Within DFT (PBEsol), HfZrN2 in C2/m is found to have a volume of 12 Å³ per atom.

Within r2SCAN with HSE06 band edges, Mg on Dy's site in DyNbO4 in I41/a (in the growth that favours it most) is found to have a formation energy ΔEf with the Fermi level at the center of the bandgap of 0.63 eV.

Within r2SCAN+U, Mg₃₀AlVO₃₂ in P4/mmm, tetragonal is found to have an aluminum 3p occupation number per atom of 0.7, a centre of gravity of the occupied Al 3p states with respect to the Fermi energy of -10.22 eV, a vanadium 3d occupation number per atom of 3.6, a centre of gravity of the occupied V 3d states with respect to the Fermi energy of -4.67 eV, an oxygen 2p occupation number per atom of 5.5 and a centre of gravity of the occupied O 2p states with respect to the Fermi energy of -8.43 eV.

Within r2SCAN shifted to the HSE06 gap, neodymium oxytelluride (Nd₂O₂Te) in I4/mmm, tetragonal is found to have a n⊥c (λ = 589 nm) of 2.75 and a refractive index n in the crystallographic c direction at λ = 589 nm of 2.47.

LiMg₆ScO₈ in Fm3̄m, cubic was studied in r2SCAN+rVV10, where its maximum acousto-optical figure of merit n⁶p²/(ρv³) for longitudinal sound waves equals 0.24 10⁻¹⁵ s³/kg, its maximum Brillouin figure of merit n⁷p²/(ρv) equals 1.0 10⁻⁹ m² s/kg, its dn_avg/dP equals -0.70 10⁻³ per GPa and its maximum stress-optic coefficient equals 2.26 per TPa.

Ni₈Ge in I4/mmm, tetragonal was studied in r2SCAN meta-GGA, where its percent change in lattice parameter a per 1% change in volume equals 0.35 and its percent c-axis strain at 1% volumetric strain equals 0.31.

KAc₂Cl₇ in R3̄m, rhombohedral was studied in r2SCAN+rVV10, where its mh* (ab plane) equals 8.2 mₑ and its hole effective mass along the c axis equals 14 mₑ.

A neutral Al monovacancy in Sc₃Pt₄Al₇ in C2/m, monoclinic (μ_Al at the Al-rich limit) was studied in r2SCAN meta-GGA, where its E_form equals 2.0 eV.